Computed values

compound, space group, functional, result
ClLi4N, No. 166, r²SCAN, field gradient Vzz (N) 0.21 ×10²¹ V/m²; field gradient's asymmetry (N) 0.00; quadrupole coupling size (N) 0.103 MHz; highest NQR line (N) 0.077 MHz; field gradient Vzz (Cl) 0.92 ×10²¹ V/m²; field gradient's asymmetry (Cl) 0.00
La4Sb2AsS, P2/m, r2SCAN+rVV10, field gradient Vzz (As) 1.17 ×10²¹ V/m²; field gradient's asymmetry (As) 0.92; quadrupole coupling size (As) 8.83 MHz; highest NQR line (As) 5.00 MHz; field gradient Vzz (S) 0.83 ×10²¹ V/m²; field gradient's asymmetry (S) 0.97
AlMo2V5, No. 139, r²SCAN, field gradient Vzz (Mo) 3.66 ×10²¹ V/m²; field gradient's asymmetry (Mo) 0.06; quadrupole coupling size (Mo) 1.95 MHz; highest NQR line (Mo) 0.583 MHz; field gradient Vzz (Al) 0.07 ×10²¹ V/m²; field gradient's asymmetry (Al) 0.00
F6MoRbSr, No. 74, r2SCAN+U, field gradient Vzz (Rb) -2.60 ×10²¹ V/m²; field gradient's asymmetry (Rb) 0.93; quadrupole coupling size (Rb) 8.39 MHz; highest NQR line (Rb) 4.76 MHz; field gradient Vzz (Sr) 8.17 ×10²¹ V/m²; field gradient's asymmetry (Sr) 0.89
RbTlUBr6, P-31c, r2SCAN+U, field gradient Vzz (Rb) 1.09 ×10²¹ V/m²; field gradient's asymmetry (Rb) 0.00; quadrupole coupling size (Rb) 3.51 MHz; highest NQR line (Rb) 1.75 MHz; field gradient Vzz (Tl) 4.38 ×10²¹ V/m²; field gradient's asymmetry (Tl) 0.00
C5H3ClCuN2O2, No. 57, r2SCAN+rVV10, field gradient Vzz (Cu) -14.5 ×10²¹ V/m²; field gradient's asymmetry (Cu) 0.78; quadrupole coupling size (Cu) 77.0 MHz; highest NQR line (Cu) 42.2 MHz; field gradient Vzz (O) -9.98 ×10²¹ V/m²; field gradient's asymmetry (O) 0.83
Ni2PtGe, Cmcm, r²SCAN, field gradient Vzz (Ni) -1.74 ×10²¹ V/m²; field gradient's asymmetry (Ni) 0.34; quadrupole coupling size (Ni) 6.82 MHz; highest NQR line (Ni) 3.48 MHz; field gradient Vzz (Ge) 1.83 ×10²¹ V/m²
Br6HgRbY, No. 163, r2SCAN+rVV10, field gradient Vzz (Br) -13.6 ×10²¹ V/m²; field gradient's asymmetry (Br) 0.94; quadrupole coupling size (Br) 101 MHz; highest NQR line (Br) 57.6 MHz
AsBr6Na3, No. 14, r2SCAN+rVV10, field gradient Vzz (As) 0.80 ×10²¹ V/m²; field gradient's asymmetry (As) 0.91; quadrupole coupling size (As) 6.05 MHz; highest NQR line (As) 3.41 MHz
C12H12BIN8Pb, P-1, r2SCAN+rVV10, field gradient Vzz (I) 18.4 ×10²¹ V/m²; field gradient's asymmetry (I) 0.36; quadrupole coupling size (I) 307 MHz; highest NQR line (I) 89.9 MHz
Sc4ON3, Pm-3m, r²SCAN, field gradient Vzz (O) 0.00 ×10²¹ V/m²; field gradient Vzz (N) -0.57 ×10²¹ V/m²; field gradient's asymmetry (N) 0.00; quadrupole coupling size (N) 0.283 MHz; highest NQR line (N) 0.212 MHz
K2N3Re, No. 63, r²SCAN, field gradient Vzz (K) -1.13 ×10²¹ V/m²; field gradient's asymmetry (K) 0.60; quadrupole coupling size (K) 1.65 MHz; highest NQR line (K) 0.871 MHz; field gradient Vzz (Re) 9.19 ×10²¹ V/m²; field gradient's asymmetry (Re) 0.89
C11H15Cl6NO3, No. 4, r2SCAN+rVV10, field gradient Vzz (N) -7.38 ×10²¹ V/m²; field gradient's asymmetry (N) 0.34; quadrupole coupling size (N) 3.65 MHz; highest NQR line (N) 3.04 MHz
LiSi2Th2, No. 127, r²SCAN, field gradient Vzz (Li) 0.01 ×10²¹ V/m²; field gradient Vzz (Th) 31.0 ×10²¹ V/m²; field gradient's asymmetry (Th) 0.26; quadrupole coupling size (Th) 2331 MHz; highest NQR line (Th) 690 MHz; field gradient Vzz (Si) -2.44 ×10²¹ V/m²
Cu2NiSn, No. 59, r²SCAN, field gradient Vzz (Cu) 1.43 ×10²¹ V/m²; field gradient's asymmetry (Cu) 0.85; quadrupole coupling size (Cu) 7.60 MHz; highest NQR line (Cu) 4.23 MHz; field gradient Vzz (Ni) -2.43 ×10²¹ V/m²; field gradient's asymmetry (Ni) 0.59
AcClO3Ti, No. 12, r²SCAN, field gradient Vzz (Ac) -23.3 ×10²¹ V/m²; field gradient's asymmetry (Ac) 0.28; field gradient Vzz (Ti) 7.61 ×10²¹ V/m²; field gradient's asymmetry (Ti) 0.11; quadrupole coupling size (Ti) 45.4 MHz; highest NQR line (Ti) 9.72 MHz
Mg3MoN3, Cmcm, r²SCAN, field gradient Vzz (Mo) -28.0 ×10²¹ V/m²; field gradient's asymmetry (Mo) 0.43; quadrupole coupling size (Mo) 14.9 MHz; highest NQR line (Mo) 4.32 MHz
Ag2CdGeTe2Se2, C2, r2SCAN+rVV10, field gradient Vzz (Ag) -4.52 ×10²¹ V/m²; field gradient's asymmetry (Ag) 0.46; field gradient Vzz (Cd) 5.59 ×10²¹ V/m²; field gradient's asymmetry (Cd) 0.10; field gradient Vzz (Ge) -0.21 ×10²¹ V/m²; field gradient's asymmetry (Ge) 0.11
CaFeLa2O6, No. 2, r2SCAN+U, field gradient Vzz (Ca) 2.59 ×10²¹ V/m²; field gradient's asymmetry (Ca) 0.06; quadrupole coupling size (Ca) 2.56 MHz; highest NQR line (Ca) 0.548 MHz; field gradient Vzz (La) 12.2 ×10²¹ V/m²; field gradient's asymmetry (La) 0.03
Ge2Ir3P2, No. 14, r²SCAN, field gradient Vzz (Ge) 13.6 ×10²¹ V/m²; field gradient's asymmetry (Ge) 0.73; quadrupole coupling size (Ge) 64.3 MHz; highest NQR line (Ge) 10.2 MHz; field gradient Vzz (P) 6.72 ×10²¹ V/m²; field gradient's asymmetry (P) 0.42
PbGaBrCl4, C2/m, r2SCAN+rVV10, field gradient Vzz (Br) -18.3 ×10²¹ V/m²; field gradient's asymmetry (Br) 0.40; quadrupole coupling size (Br) 137 MHz; highest NQR line (Br) 70.1 MHz
Bi3Rh, No. 62, r2SCAN+rVV10, field gradient Vzz (Rh) -2.46 ×10²¹ V/m²; field gradient's asymmetry (Rh) 0.21
La2P4PdRh3, No. 115, r²SCAN, field gradient Vzz (La) -1.60 ×10²¹ V/m²; field gradient's asymmetry (La) 0.98; quadrupole coupling size (La) 7.97 MHz; highest NQR line (La) 1.53 MHz
Hf2SbZn, No. 11, r²SCAN, field gradient Vzz (Zn) -4.08 ×10²¹ V/m²; field gradient's asymmetry (Zn) 0.16; quadrupole coupling size (Zn) 12.0 MHz; highest NQR line (Zn) 3.59 MHz; field gradient Vzz (Sb) -4.73 ×10²¹ V/m²; field gradient's asymmetry (Sb) 0.85
Ag2GaInSr, No. 44, r²SCAN, field gradient Vzz (Sr) -2.37 ×10²¹ V/m²; field gradient's asymmetry (Sr) 0.41; quadrupole coupling size (Sr) 17.5 MHz; highest NQR line (Sr) 2.87 MHz; field gradient Vzz (In) 4.34 ×10²¹ V/m²; field gradient's asymmetry (In) 0.72
F6TcZn, No. 148, r²SCAN, field gradient Vzz (Zn) -0.58 ×10²¹ V/m²; field gradient's asymmetry (Zn) 0.00; quadrupole coupling size (Zn) 1.70 MHz; highest NQR line (Zn) 0.510 MHz; field gradient Vzz (Tc) -0.70 ×10²¹ V/m²; field gradient's asymmetry (Tc) 0.00
BNi4Yb, No. 191, r²SCAN, field gradient Vzz (B) -0.58 ×10²¹ V/m²; field gradient's asymmetry (B) 0.01; quadrupole coupling size (B) 0.573 MHz; highest NQR line (B) 0.286 MHz
La4MnSe7, No. 8, r2SCAN+rVV10, field gradient Vzz (Mn) -2.59 ×10²¹ V/m²; field gradient's asymmetry (Mn) 0.39; quadrupole coupling size (Mn) 20.7 MHz; highest NQR line (Mn) 6.02 MHz
Pd3Rb2S6Ta, No. 69, r²SCAN, field gradient Vzz (Ta) -26.3 ×10²¹ V/m²; field gradient's asymmetry (Ta) 0.01; quadrupole coupling size (Ta) 2015 MHz; highest NQR line (Ta) 432 MHz
Pb2Sb2O7, Fd-3m, r²SCAN, field gradient Vzz (Pb) -54.3 ×10²¹ V/m²; field gradient's asymmetry (Pb) 0.00; field gradient Vzz (Sb) -3.89 ×10²¹ V/m²; field gradient's asymmetry (Sb) 0.00; quadrupole coupling size (Sb) 51.0 MHz; highest NQR line (Sb) 15.3 MHz
Fe6In6Y, No. 71, r²SCAN, field gradient Vzz (Y) -1.57 ×10²¹ V/m²; field gradient's asymmetry (Y) 0.44
CoNb6Ru5, No. 12, r²SCAN, field gradient Vzz (Co) 1.81 ×10²¹ V/m²; field gradient's asymmetry (Co) 0.94; quadrupole coupling size (Co) 18.4 MHz; highest NQR line (Co) 3.56 MHz